DFT results

compound & symmetry & case & theory & result \\
\hline
K4SnGeSe2Te2 & Pm & - & r2SCAN+rVV10+SOC & ΔH$_f$ -0.91 eV atom⁻¹ \\
ordered Mg$_{0.5}$Zn$_{0.5}$Se & No. 8 & Al-for-Mg substitution (AlMg), site 2a at 0.25 0 0.74, in the growth that favours it most & r2SCAN+rVV10 with HSE06 band edges & formation energy with the Fermi level at midgap -0.38 eV \\